- LaTeCl in P4/nmm, tetragonal, hole-type charge carriers: r²SCAN + SOC (remark: The undoped crystal's own electrons and holes change the coefficient by 10 μV/K or more up to 10¹⁹ per cm³ at 900 K, and the second set's often at heavier doping and lower temperature too. Those values hang on the gap, and on giving electrons and holes the same relaxation time. r2SCAN usually makes a gap too narrow. HSE06 gives these bands a gap of 0.89 eV) Seebeck coefficient S at T = 900 K and doping concentration 1e+18 cm⁻³ 141 μV/K, Seebeck coefficient S at T = 900 K and doping concentration 1e+19 cm⁻³ 432 μV/K, Seebeck coefficient S at T = 900 K and doping concentration 1e+20 cm⁻³ 257 μV/K, Seebeck coefficient S at T = 900 K and doping concentration 1e+21 cm⁻³ 97 μV/K
- CaAg2SiTe4 in I-42m, holes: r²SCAN + SOC Seebeck coefficient S at T = 900 K and doping concentration 1e+18 cm⁻³ 684 μV/K, Seebeck coefficient S at T = 900 K and doping concentration 1e+19 cm⁻³ 486 μV/K, Seebeck coefficient S at T = 900 K and doping concentration 1e+20 cm⁻³ 294 μV/K, Seebeck coefficient S at T = 900 K and doping concentration 1e+21 cm⁻³ 128 μV/K
- Sr2GeSe2S2 in Ama2, orthorhombic, electron transport: HSE06 + SOC Seebeck coefficient S at T = 900 K and doping concentration 1e+18 cm⁻³ -558 μV/K, Seebeck coefficient S at T = 900 K and doping concentration 1e+19 cm⁻³ -361 μV/K, Seebeck coefficient S at T = 900 K and doping concentration 1e+20 cm⁻³ -177 μV/K, Seebeck coefficient S at T = 900 K and doping concentration 1e+21 cm⁻³ -46 μV/K
- ilmenite zinc metastannate, hole-type charge carriers: HSE06 + SOC Seebeck coefficient S at T = 900 K and doping concentration 1e+18 cm⁻³ 906 μV/K, Seebeck coefficient S at T = 900 K and doping concentration 1e+19 cm⁻³ 708 μV/K, Seebeck coefficient S at T = 900 K and doping concentration 1e+20 cm⁻³ 510 μV/K, Seebeck coefficient S at T = 900 K and doping concentration 1e+21 cm⁻³ 312 μV/K
- CdZnTeSe in Cc, monoclinic, hole-type charge carriers: HSE06 + SOC Seebeck coefficient S at T = 900 K and doping concentration 1e+18 cm⁻³ 631 μV/K, Seebeck coefficient S at T = 900 K and doping concentration 1e+19 cm⁻³ 434 μV/K, Seebeck coefficient S at T = 900 K and doping concentration 1e+20 cm⁻³ 248 μV/K, Seebeck coefficient S at T = 900 K and doping concentration 1e+21 cm⁻³ 102 μV/K
- La3TiP5 in P6_3/mcm, hexagonal, electron transport: HSE06 + SOC Seebeck coefficient S at T = 900 K and doping concentration 1e+18 cm⁻³ 19 μV/K, Seebeck coefficient S at T = 900 K and doping concentration 1e+19 cm⁻³ 19 μV/K, Seebeck coefficient S at T = 900 K and doping concentration 1e+20 cm⁻³ 19 μV/K, Seebeck coefficient S at T = 900 K and doping concentration 1e+21 cm⁻³ 26 μV/K
- Zn2In2S5 in P6_3mc, hexagonal, hole-type charge carriers: r²SCAN + SOC (remark: The undoped crystal's own electrons and holes change the coefficient by 10 μV/K or more up to 10¹⁹ per cm³ at 600 K and up to 10¹⁹ at 900 K, and the second set's often at heavier doping and lower temperature too. Those values, of which some even have their sign reversed, hang on the gap, and on giving electrons and holes the same relaxation time. r2SCAN usually makes a gap too narrow. HSE06 gives these bands a gap of 0.85 eV) Seebeck coefficient S at T = 900 K and doping concentration 1e+19 cm⁻³ 143 μV/K, Seebeck coefficient S at T = 900 K and doping concentration 1e+20 cm⁻³ 241 μV/K, Seebeck coefficient S at T = 900 K and doping concentration 1e+21 cm⁻³ 51 μV/K
- SrLaAuO3 in Cmcm, holes: HSE06 + SOC Seebeck coefficient S at T = 900 K and doping concentration 1e+18 cm⁻³ 794 μV/K, Seebeck coefficient S at T = 900 K and doping concentration 1e+19 cm⁻³ 596 μV/K, Seebeck coefficient S at T = 900 K and doping concentration 1e+20 cm⁻³ 398 μV/K, Seebeck coefficient S at T = 900 K and doping concentration 1e+21 cm⁻³ 204 μV/K
- KZn2(BO3)Br2 in R32, rhombohedral, electron transport: HSE06 + SOC Seebeck coefficient S at T = 900 K and doping concentration 1e+18 cm⁻³ -530 μV/K, Seebeck coefficient S at T = 900 K and doping concentration 1e+19 cm⁻³ -334 μV/K, Seebeck coefficient S at T = 900 K and doping concentration 1e+20 cm⁻³ -152 μV/K
- BaHf(BO3)2 in R-3c, electrons: r²SCAN + SOC Seebeck coefficient S at T = 900 K and doping concentration 1e+18 cm⁻³ -674 μV/K, Seebeck coefficient S at T = 900 K and doping concentration 1e+19 cm⁻³ -476 μV/K, Seebeck coefficient S at T = 900 K and doping concentration 1e+20 cm⁻³ -281 μV/K, Seebeck coefficient S at T = 900 K and doping concentration 1e+21 cm⁻³ -116 μV/K
- Cu2CdSiTe2S2 in Fmm2, orthorhombic, electron transport: r²SCAN + SOC (remark: The undoped crystal's own electrons and holes change the coefficient by 10 μV/K or more up to 10¹⁹ per cm³ at 900 K, and the second set's often at heavier doping and lower temperature too. Those values hang on the gap, and on giving electrons and holes the same relaxation time. r2SCAN usually makes a gap too narrow. HSE06 gives these bands a gap of 1.14 eV) Seebeck coefficient S at T = 900 K and doping concentration 1e+18 cm⁻³ -270 μV/K, Seebeck coefficient S at T = 900 K and doping concentration 1e+19 cm⁻³ -324 μV/K, Seebeck coefficient S at T = 900 K and doping concentration 1e+20 cm⁻³ -164 μV/K
- YZnInSe3 in Cmcm, orthorhombic, electron transport: r²SCAN + SOC Seebeck coefficient S at T = 900 K and doping concentration 1e+18 cm⁻³ -771 μV/K, Seebeck coefficient S at T = 900 K and doping concentration 1e+19 cm⁻³ -573 μV/K, Seebeck coefficient S at T = 900 K and doping concentration 1e+20 cm⁻³ -375 μV/K, Seebeck coefficient S at T = 900 K and doping concentration 1e+21 cm⁻³ -181 μV/K
- CA2 in C2/c, monoclinic, electron transport: HSE06 + SOC Seebeck coefficient S at T = 900 K and doping concentration 1e+18 cm⁻³ -535 μV/K, Seebeck coefficient S at T = 900 K and doping concentration 1e+19 cm⁻³ -338 μV/K, Seebeck coefficient S at T = 900 K and doping concentration 1e+20 cm⁻³ -156 μV/K
- Cu2CdGeTe2S2 in C2, monoclinic, hole-type charge carriers: HSE06 + SOC Seebeck coefficient S at T = 900 K and doping concentration 1e+18 cm⁻³ 636 μV/K, Seebeck coefficient S at T = 900 K and doping concentration 1e+19 cm⁻³ 463 μV/K, Seebeck coefficient S at T = 900 K and doping concentration 1e+20 cm⁻³ 280 μV/K, Seebeck coefficient S at T = 900 K and doping concentration 1e+21 cm⁻³ 138 μV/K
- Y2Si(PO4)2(P2O7) in P2_12_12, orthorhombic, electron transport: HSE06 + SOC Seebeck coefficient S at T = 900 K and doping concentration 1e+18 cm⁻³ -558 μV/K, Seebeck coefficient S at T = 900 K and doping concentration 1e+19 cm⁻³ -361 μV/K, Seebeck coefficient S at T = 900 K and doping concentration 1e+20 cm⁻³ -176 μV/K
- NaMgAs in P4/nmm, tetragonal, electron transport: HSE06 + SOC Seebeck coefficient S at T = 900 K and doping concentration 1e+18 cm⁻³ -414 μV/K, Seebeck coefficient S at T = 900 K and doping concentration 1e+19 cm⁻³ -228 μV/K, Seebeck coefficient S at T = 900 K and doping concentration 1e+20 cm⁻³ -121 μV/K
- Ba2InSbO6 in Fm-3m, cubic, hole-type charge carriers: r²SCAN + SOC Seebeck coefficient S at T = 900 K and doping concentration 1e+18 cm⁻³ 842 μV/K, Seebeck coefficient S at T = 900 K and doping concentration 1e+19 cm⁻³ 644 μV/K, Seebeck coefficient S at T = 900 K and doping concentration 1e+20 cm⁻³ 445 μV/K, Seebeck coefficient S at T = 900 K and doping concentration 1e+21 cm⁻³ 247 μV/K
- U2SiO8·2H2O in Fddd, electrons: HSE06 + SOC (remark: The electrons are so heavy that they may hop rather than move in bands, which the calculation assumes) Seebeck coefficient S at T = 900 K and doping concentration 1e+18 cm⁻³ -842 μV/K, Seebeck coefficient S at T = 900 K and doping concentration 1e+19 cm⁻³ -644 μV/K, Seebeck coefficient S at T = 900 K and doping concentration 1e+20 cm⁻³ -445 μV/K, Seebeck coefficient S at T = 900 K and doping concentration 1e+21 cm⁻³ -245 μV/K
- c-zirconium(IV) nitride, hole-type charge carriers: r²SCAN + SOC (remark: The undoped crystal's own electrons and holes change the coefficient by 10 μV/K or more up to 10¹⁸ per cm³ at 900 K, and the second set's often at heavier doping and lower temperature too. Those values hang on the gap, and on giving electrons and holes the same relaxation time. r2SCAN usually makes a gap too narrow. HSE06 gives these bands a gap of 1.53 eV) Seebeck coefficient S at T = 900 K and doping concentration 1e+18 cm⁻³ 554 μV/K, Seebeck coefficient S at T = 900 K and doping concentration 1e+19 cm⁻³ 505 μV/K, Seebeck coefficient S at T = 900 K and doping concentration 1e+20 cm⁻³ 312 μV/K, Seebeck coefficient S at T = 900 K and doping concentration 1e+21 cm⁻³ 139 μV/K
- zinc telluride in P6_422, hexagonal, electron transport: r²SCAN + SOC (remark: The undoped crystal's own electrons and holes change the coefficient by 10 μV/K or more up to 10¹⁸ per cm³ at 900 K, and the second set's often at heavier doping and lower temperature too. Those values hang on the gap, and on giving electrons and holes the same relaxation time. r2SCAN usually makes a gap too narrow. HSE06 gives these bands a gap of 1.28 eV) Seebeck coefficient S at T = 900 K and doping concentration 1e+18 cm⁻³ -531 μV/K, Seebeck coefficient S at T = 900 K and doping concentration 1e+19 cm⁻³ -354 μV/K, Seebeck coefficient S at T = 900 K and doping concentration 1e+20 cm⁻³ -176 μV/K, Seebeck coefficient S at T = 900 K and doping concentration 1e+21 cm⁻³ -85 μV/K
- CaAl2Ge2O8 in P-3, electrons: HSE06 + SOC Seebeck coefficient S at T = 900 K and doping concentration 1e+18 cm⁻³ -532 μV/K, Seebeck coefficient S at T = 900 K and doping concentration 1e+19 cm⁻³ -335 μV/K, Seebeck coefficient S at T = 900 K and doping concentration 1e+20 cm⁻³ -154 μV/K
- α-alane (aluminium hydride), electron transport: r²SCAN + SOC Seebeck coefficient S at T = 900 K and doping concentration 1e+18 cm⁻³ -504 μV/K, Seebeck coefficient S at T = 900 K and doping concentration 1e+19 cm⁻³ -308 μV/K, Seebeck coefficient S at T = 900 K and doping concentration 1e+20 cm⁻³ -133 μV/K
- cinnabar-type mercuric selenide in P3_221, trigonal, electron transport: HSE06 + SOC Seebeck coefficient S at T = 900 K and doping concentration 1e+18 cm⁻³ -524 μV/K, Seebeck coefficient S at T = 900 K and doping concentration 1e+19 cm⁻³ -327 μV/K, Seebeck coefficient S at T = 900 K and doping concentration 1e+20 cm⁻³ -145 μV/K
- rubidium hexafluorozirconate in P-3m1, trigonal, hole-type charge carriers: r²SCAN + SOC (remark: The holes are so heavy that they may hop rather than move in bands, which the calculation assumes) Seebeck coefficient S at T = 900 K and doping concentration 1e+18 cm⁻³ 952 μV/K, Seebeck coefficient S at T = 900 K and doping concentration 1e+19 cm⁻³ 754 μV/K, Seebeck coefficient S at T = 900 K and doping concentration 1e+20 cm⁻³ 555 μV/K, Seebeck coefficient S at T = 900 K and doping concentration 1e+21 cm⁻³ 357 μV/K
- Ag2BiO3 in Pnn2, orthorhombic, electron transport: r²SCAN + SOC (remark: The undoped crystal's own electrons and holes change the coefficient by 10 μV/K or more up to 10¹⁹ per cm³ at 900 K, and the second set's often at heavier doping and lower temperature too. Those values, of which some even have their sign reversed, hang on the gap, and on giving electrons and holes the same relaxation time. r2SCAN usually makes a gap too narrow. HSE06 gives these bands a gap of 1.50 eV) Seebeck coefficient S at T = 900 K and doping concentration 1e+18 cm⁻³ 78 μV/K, Seebeck coefficient S at T = 900 K and doping concentration 1e+19 cm⁻³ -478 μV/K, Seebeck coefficient S at T = 900 K and doping concentration 1e+20 cm⁻³ -360 μV/K, Seebeck coefficient S at T = 900 K and doping concentration 1e+21 cm⁻³ -163 μV/K
- Ba2BiSbO6 in C2/m, electrons: HSE06 + SOC Seebeck coefficient S at T = 900 K and doping concentration 1e+18 cm⁻³ -640 μV/K, Seebeck coefficient S at T = 900 K and doping concentration 1e+19 cm⁻³ -443 μV/K, Seebeck coefficient S at T = 900 K and doping concentration 1e+20 cm⁻³ -255 μV/K, Seebeck coefficient S at T = 900 K and doping concentration 1e+21 cm⁻³ -104 μV/K
- CuZn2GaTe4 in I-42m, tetragonal, hole-type charge carriers: r²SCAN + SOC (remark: The undoped crystal's own electrons and holes change the coefficient by 10 μV/K or more up to 10¹⁸ per cm³ at 900 K, and the second set's often at heavier doping and lower temperature too. Those values hang on the gap, and on giving electrons and holes the same relaxation time. r2SCAN usually makes a gap too narrow. HSE06 gives these bands a gap of 1.54 eV) Seebeck coefficient S at T = 900 K and doping concentration 1e+18 cm⁻³ 580 μV/K, Seebeck coefficient S at T = 900 K and doping concentration 1e+19 cm⁻³ 412 μV/K, Seebeck coefficient S at T = 900 K and doping concentration 1e+20 cm⁻³ 226 μV/K, Seebeck coefficient S at T = 900 K and doping concentration 1e+21 cm⁻³ 93 μV/K
- CdSb2 in I4_122, tetragonal, hole-type charge carriers: r²SCAN + SOC (remark: The undoped crystal's own electrons and holes change the coefficient by 10 μV/K or more up to 10¹⁸ per cm³ at 300 K, up to 10¹⁹ at 600 K and up to 10²⁰ at 900 K, and the second set's often at heavier doping and lower temperature too. Those values, of which some even have their sign reversed, hang on the gap, and on giving electrons and holes the same relaxation time. r2SCAN usually makes a gap too narrow. HSE06 gives these bands a gap of 0.34 eV) Seebeck coefficient S at T = 900 K and doping concentration 1e+18 cm⁻³ -74 μV/K, Seebeck coefficient S at T = 900 K and doping concentration 1e+19 cm⁻³ -13 μV/K, Seebeck coefficient S at T = 900 K and doping concentration 1e+20 cm⁻³ 263 μV/K, Seebeck coefficient S at T = 900 K and doping concentration 1e+21 cm⁻³ 148 μV/K
- Sc2WO6 in P42/mnm, holes: r²SCAN + SOC Seebeck coefficient S at T = 900 K and doping concentration 1e+18 cm⁻³ 728 μV/K, Seebeck coefficient S at T = 900 K and doping concentration 1e+19 cm⁻³ 530 μV/K, Seebeck coefficient S at T = 900 K and doping concentration 1e+20 cm⁻³ 333 μV/K, Seebeck coefficient S at T = 900 K and doping concentration 1e+21 cm⁻³ 149 μV/K
- ZnVO3F in P2_1/m, monoclinic, hole-type charge carriers: r²SCAN + SOC Seebeck coefficient S at T = 900 K and doping concentration 1e+18 cm⁻³ 889 μV/K, Seebeck coefficient S at T = 900 K and doping concentration 1e+19 cm⁻³ 691 μV/K, Seebeck coefficient S at T = 900 K and doping concentration 1e+20 cm⁻³ 493 μV/K, Seebeck coefficient S at T = 900 K and doping concentration 1e+21 cm⁻³ 294 μV/K
- Sr2Al2GeO7 in P21, electrons: HSE06 + SOC Seebeck coefficient S at T = 900 K and doping concentration 1e+18 cm⁻³ -531 μV/K, Seebeck coefficient S at T = 900 K and doping concentration 1e+19 cm⁻³ -334 μV/K, Seebeck coefficient S at T = 900 K and doping concentration 1e+20 cm⁻³ -154 μV/K
- AgBi2Se3Cl in P21/m, electrons: HSE06 + SOC Seebeck coefficient S at T = 900 K and doping concentration 1e+18 cm⁻³ -196 μV/K, Seebeck coefficient S at T = 900 K and doping concentration 1e+19 cm⁻³ -401 μV/K, Seebeck coefficient S at T = 900 K and doping concentration 1e+20 cm⁻³ -233 μV/K, Seebeck coefficient S at T = 900 K and doping concentration 1e+21 cm⁻³ -80 μV/K